Calculated properties

cadmium aluminum selenide [No. 111] | mBEEF | volume of the conventional unit cell 185.2 Å³ | number of atoms in the cell 7
Ba2PuO2(PO4)2 [C2/m] | r²SCAN+U | conventional cell volume 467.4 Å³ | number of formula units Z 2 | volume per atom 15.58 Å³
AlIn3N4 [No. 8] | r2SCAN meta-GGA | volume of the conventional unit cell 226.7 Å³ | number of formula units Z 2
Bi2Sb6Se5STe6 [No. 6] | MACE-MPA-0+D3(BJ) (machine-learned potential) | unit cell volume 584.9 Å³ | number of formula units Z 1 | volume per atom 29.24 Å³
cuprite (cuprous oxide) | r2SCAN meta-GGA | volume of the conventional unit cell 77.19 Å³ | number of atoms in the cell 6
half-Heusler TiNiGe [F-43m] | DFT-LDA | unit cell volume (12 atoms) 169.8 Å³
NiNbTeSe [No. 53] | r²SCAN+rVV10 | unit-cell volume 336.5 Å³ | number of formula units Z 4
gallium arsenide | MS2 | unit-cell volume (Z = 4) 183.9 Å³
OsGe [No. 198] | optB88-vdW | conventional cell volume (Z = 4) 123.7 Å³
Sr2ZrPbO6 [P21/c] | r2SCAN meta-GGA | unit cell volume 285.1 Å³ | number of atoms in the cell 20
Mg2BaSb2 [No. 164] | r²SCAN+rVV10 | volume of the conventional unit cell (5 atoms) 160.7 Å³
CsSiTe2 [No. 121] | r2SCAN meta-GGA | cell volume (Z = 8) 1731 Å³